Calculated properties

According to r2SCAN, filled skutterudite CeFe4As12 has a spin polarisation at Fermi level of 100 %.
At the r2SCAN+rVV10 level, Se6 Te1 Ti3 in P-3m1, no. 164 shows a spin polarisation at Fermi level of -30 %.